Computed values

At the PBEsol level, Zn2PbO4 [Fd-3m] (remark: without LO-TO splitting) shows a highest-frequency Γ mode without LO–TO splitting of 592 cm-1.

According to r2SCAN+rVV10, C₁₀H₉N₃O₄ [P1̄] has a minimum hydrogen–oxygen bond distance d_min of 0.99 Å, a minimum hydrogen–nitrogen bond distance d_min of 1.04 Å, a minimum carbon–hydrogen bond distance d_min of 1.08 Å, a minimum oxygen–nitrogen bond distance d_min of 1.24 Å, a minimum carbon–nitrogen bond distance d_min of 1.28 Å and a nearest-neighbour spacing d(C–C) of 1.37 Å.

At the MACE-MPA-0 (machine-learned potential) level, ordered Ta₀.₅Nb₀.₅As₂ [P2/c] (superlattice with a 2 + 2 repeat) shows a B0 of 146 GPa.

According to r2SCAN+rVV10, CsPa₂S₅ [Immm] has an EFG tensor eigenvalue Vzz for Cs of -8.88 ×10²¹ V/m², a (Vxx − Vyy)/Vzz at the Cs site of 0.58, a Cs quadrupolar coupling constant CQ (absolute value) of 0.736 MHz and a highest Cs NQR frequency of 0.152 MHz.